First-principles data

Q: What does PBEsol+DMFT give for YNi2B2 (space group Fddd)?
A: The Sommerfeld coefficient γ is 6.375 mJ/(mol K²).

Q: What does PBEsol+DMFT give for WTiGe2 (space group P-6m2)?
A: The Sommerfeld coefficient γ is 5.144 mJ/(mol K²).

Q: What does PBEsol+DMFT give for CrV2CN2 (space group Fmmm)?
A: The Sommerfeld coefficient γ is 20.274 mJ/(mol K²).

Q: What does PBEsol+DMFT give for intermetallic Nb3W5 (space group Im-3m) (ε_biax = -2.4% in the (001) plane)?
A: The Sommerfeld coefficient γ is 9.184 mJ/(mol K²).

Q: What does PBEsol+DMFT give for intermetallic Ni2Co4PdPt (space group Pm)?
A: The Sommerfeld coefficient γ is 115.60 mJ/(mol K²).

Task: estimate the PBEsol+DMFT result for intermetallic ZnCo2Ga (space group Fm-3m).
Answer: Sommerfeld coefficient γ 6.448 mJ/(mol K²)

Q: What does PBEsol+DMFT give for CrFe5Al4 (space group P4/mmm) (+2.25% uniaxial strain along [001])?
A: The Sommerfeld coefficient γ is 47.82 mJ/(mol K²).

Q: What does PBEsol+DMFT give for intermetallic WFeRu6 (space group P4/mmm) (strained +1.12% in shear between [001] and [110]) (remark: not the ground state)?
A: The Sommerfeld coefficient γ is 39.168 mJ/(mol K²).

Q: What does PBEsol+DMFT give for tungsten vanadium silicide (W2VSi6) (space group C222)?
A: The Sommerfeld coefficient γ is 6.093 mJ/(mol K²).

Q: What does PBEsol+DMFT give for yttrium titanium nitride (YTi2N3) (space group P-3m1) (lattice parameters set to YZr2N3 values)?
A: The Sommerfeld coefficient γ is 7.770 mJ/(mol K²).

Task: estimate the PBEsol+DMFT result for TiW3CN3 (space group Pmm2).
Answer: Sommerfeld coefficient γ 5.824 mJ/(mol K²)

Q: What does PBEsol+DMFT give for MnB4 (space group Pnnm) (+2.25% uniaxial strain along [100])?
A: The Sommerfeld coefficient γ is 8.270 mJ/(mol K²).

Q: What does PBEsol+DMFT give for intermetallic TiAu3Zn2(110) (space group P4/mmm) (slab thickness = 6.5 Å)?
A: The Sommerfeld coefficient γ is 14.520 mJ/(mol K²).

Task: estimate the PBEsol+DMFT result for ZrV3Ru4 (space group P4/mmm).
Answer: Sommerfeld coefficient γ 48.864 mJ/(mol K²)

Q: What does PBEsol+DMFT give for intermetallic Mo2Al3 (space group I4/mmm) (under an applied pressure of 6 GPa)?
A: The Sommerfeld coefficient γ is 6.665 mJ/(mol K²).

Task: estimate the PBEsol+DMFT result for LaRhPF (space group P4/nmm).
Answer: Sommerfeld coefficient γ 4.244 mJ/(mol K²)

Q: What does PBEsol+DMFT give for ordered YCoSi0.75Ge0.25 (space group I4mm)?
A: The Sommerfeld coefficient γ is 6.000 mJ/(mol K²).

Task: estimate the PBEsol+DMFT result for MoRh2Cu (space group I4/mmm).
Answer: Sommerfeld coefficient γ 5.592 mJ/(mol K²)

Task: estimate the PBEsol+DMFT result for intermetallic HfTiMoAu (space group P4mm).
Answer: Sommerfeld coefficient γ 8.184 mJ/(mol K²)

Q: What does PBEsol+DMFT give for nickel germanide (NiGe) (space group P6/mmm)?
A: The Sommerfeld coefficient γ is 3.274 mJ/(mol K²).

Q: What does PBEsol+DMFT give for RuN2 (space group Pnnm)?
A: The Sommerfeld coefficient γ is 3.324 mJ/(mol K²).

Task: estimate the PBEsol+DMFT result for Y2PdAu3Ga4 (space group P-4m2).
Answer: Sommerfeld coefficient γ 10.76 mJ/(mol K²)

Task: estimate the PBEsol+DMFT result for lutetium nickel phosphide (LuNi2P2) (space group P-3m1).
Answer: Sommerfeld coefficient γ 11.150 mJ/(mol K²)

Q: What does PBEsol+DMFT give for intermetallic Sc3CoPt2 (space group P4/mmm) (under an applied pressure of 8 GPa)?
A: The Sommerfeld coefficient γ is 13.632 mJ/(mol K²).